Calculated properties

| formula | symmetry | method | result |
|---|---|---|---|
| Al4Au3La2Zr | P-4m2 | r2SCAN | mean Bader effective charge QB of La 1.51 e; mean Bader effective charge QB of Zr 1.04 e; mean Bader effective charge QB of Au -2.63 e; mean Bader effective charge QB of Al 0.96 e |
| PdPtRhZr | Pmmm | r2SCAN | mean Bader effective charge QB of Zr 1.84 e; mean Bader effective charge QB of Rh -0.49 e; mean Bader effective charge QB of Pd -0.44 e; mean Bader effective charge QB of Pt -0.90 e |
| AgOSbSe | P2_1 | r2SCAN | mean Bader effective charge QB of Ag 0.30 e; mean Bader effective charge QB of Sb 1.66 e; mean Bader effective charge QB of O -1.28 e; mean Bader effective charge QB of Se -0.69 e |
| CsHO4S | P2_1/m | r2SCAN | mean Bader effective charge QB of Cs 0.93 e; mean Bader effective charge QB of H 0.66 e; mean Bader effective charge QB of S 4.05 e; mean Bader effective charge QB of O -1.41 e |
| MnRhSi | Ima2 | r2SCAN | mean Bader effective charge QB of Mn 0.84 e; mean Bader effective charge QB of Rh -1.01 e; mean Bader effective charge QB of Si 0.17 e |
| CoIr6Rh | P4/mmm | r2SCAN | mean Bader effective charge QB of Co 0.62 e; mean Bader effective charge QB of Rh 0.19 e; mean Bader effective charge QB of Ir -0.13 e |
| Pd3Pb | Pm-3m | r2SCAN | mean Bader effective charge QB of Pd -0.22 e; mean Bader effective charge QB of Pb 0.66 e |
| AlGeSr | P-6m2 | r2SCAN | mean Bader effective charge QB of Sr 1.33 e; mean Bader effective charge QB of Al 1.03 e; mean Bader effective charge QB of Ge -2.36 e |
| Bi4O9Zn | P2/c | r2SCAN | mean Bader effective charge QB of Bi 2.29 e; mean Bader effective charge QB of Zn 1.36 e; mean Bader effective charge QB of O -1.17 e |
| AuSb2Sn4 | C2/m | r²SCAN+rVV10 | mean Bader effective charge QB of Au -0.89 e; mean Bader effective charge QB of Sn 0.41 e; mean Bader effective charge QB of Sb -0.37 e |
| C18H20Cu2I2N2O4S2 | P-1 | r²SCAN+rVV10 | mean Bader effective charge QB of N -1.28 e; mean Bader effective charge QB of H 0.07 e; mean Bader effective charge QB of Cu 0.39 e; mean Bader effective charge QB of C 0.34 e; mean Bader effective charge QB of O -1.21 e; mean Bader effective charge QB of S -0.03 e |
| AlHf2Pd | P4/nmm | r2SCAN | mean Bader effective charge QB of Hf 0.69 e; mean Bader effective charge QB of Pd -1.48 e; mean Bader effective charge QB of Al 0.11 e |